Q: What does N12 give for a Nb_Co center in C15 Co2Ti (sublattice concentration 1/16)?
A: The substitution energy is 0.75 eV.

Q: What does PET-MAD-S 1.6 (machine-learned potential) give for Ga3K2NaTe6 [C2/m]?
A: The atomic volume is 30.0 Å3/atom.

Task: estimate the r²SCAN result for LaGe deposited on CdTe(110).
Answer: γ_int -0.85 J m⁻²

Task: estimate the r2SCAN+rVV10 with HSE06 band edges result for an InSbS3(001) (Pnma)/SrO(100) (Fm-3m) junction, coincidence cell 2.
Answer: valence-band edge of InSbS3 above that of SrO -0.956 eV and conduction-band edge of InSbS3 above that of SrO -3.58 eV

Q: What does MACE-MPA-0 (machine-learned potential) give for Ag2CaGa2Sr [P-3m1]?
A: The lowest optical phonon frequency at Γ (imaginary shown as negative) is 51.08 1/cm.

Task: estimate the r²SCAN result for Ir4Mg3Ta [P4/mmm].
Answer: shear modulus μ 105 GPa, E 267 GPa, ν 0.27, density 14.2 g/cm^3, bulk modulus of elasticity 192 GPa and A_U 0.14

Task: estimate the HSE result for As2Ca8S5 [C2/m].
Answer: theoretical bandgap 0.87 eV

Task: estimate the r²SCAN result for Re7Si6U4 [Im-3m].
Answer: net magnetization 0.14 μ_B/atom